Calculated properties

Q: What does r²SCAN give for LiBiSe$_2$ [I4$_1$/amd, No. 141]?
A: The cell volume V (Z = 4) is 391.8 Å³.